Simulation summary

We ran GGA-PBE on Ag4SbAs [P4mm] and found that its volume of the conventional unit cell (6 atoms) is 122.5 Å³ and its volume per atom is 20.42 Å³. When LiScPdGe [P-43m] is calculated with PET-MAD-S 1.6 (machine-learned potential), the volume of the conventional unit cell (Z = 4) is 260.2 Å³ and the volume per atom is 16.26 Å³. We ran MACE-MPA-0 (machine-learned potential) on Cr4GeC2As [P-6m2] and found that its volume of the conventional unit cell is 89.07 Å³ and its number of atoms in the cell is 8. We ran SevenNet-0 (machine-learned potential) on BaSrCa4P2Bi2 [I4mm] and found that its volume of the conventional unit cell (20 atoms) is 755.6 Å³ and its volume per atom is 37.78 Å³. When Sr6Ca6SnSi5 [P-6] is calculated with r²SCAN, the volume of the conventional unit cell (18 atoms) is 561.8 Å³. We ran r²SCAN on Cd3BeS2Se2 [Cmm2] and found that its volume of the conventional unit cell is 380.0 Å³ and its number of formula units Z is 2. We ran PBE+U on Mn3P2O8 [P21/c] and found that its volume of the conventional unit cell is 326.3 Å³, its number of atoms in the cell is 26 and its volume per atom is 12.55 Å³. When TiMoSiC [P63mc] is calculated with MACE-MPA-0 (machine-learned potential), the volume of the conventional unit cell (8 atoms) is 102.2 Å³.